We ran PET-OMAD-S+D3(BJ) (machine-learned potential) on a 2D sheet of PbZnSeTe (bilayer, 180° twist, Se on top of Te) and found that its binding energy of the two layers is 0.300 J/m².
When tetragonal Zn2SnGeAs4 (space group I-4) is calculated with HSE06 + spin-orbit coupling, the undoped Seebeck coefficient with scattering by density of states (600 K) is -670 μV/K and the undoped Seebeck coefficient with scattering by density of states (900 K) is -440 μV/K.
When VIr2Zn (space group P4/mmm) is calculated with DFT (r2SCAN), the wavelength (dip in reflectance) is 490 nm and the reflectance (dip in reflectance) is 54 %.
When trigonal NaLi2Ba3H9 (space group P-3m1) is calculated with DFT (r2SCAN), the calculated band gap is 2.8 eV.
We ran DFT (r2SCAN) on cubic La5Ru3Zn2 (space group I213) and found that its quadrupole coupling size (Zn) is 23.9 MHz and its highest NQR line (Zn) is 7.17 MHz.
When tetragonal Y4Ni2AlGa (space group P4/mmm) is calculated with DFT-PBEsol, the volume is 20 Å³/atom.
When the Sn_Ga-F_i associate in monoclinic IGZO (InGaZnO4) (space group P2/m) (alloy in an ordered configuration) is calculated with hybrid DFT (HSE06) (remark: F_i can rearrange into a lower defect), the binding energy (positive if they attract) (Fermi level at the valence band's top) is 0.12 eV, the binding energy (positive if they attract) (Fermi level at mid-gap) is 0.88 eV, the binding energy (positive if they attract) (Fermi level at the conduction band's bottom) is 0.88 eV and the binding energy (positive if they attract) (between neutral defects) is 2.96 eV.
When monoclinic Ba2LaF7 (space group Cm) is calculated with DFT (r2SCAN), the electrons per atom (filled shells, F 2p) is 5.7 and the band centre from the valence band top (filled shells, F 2p) is -1.66 eV.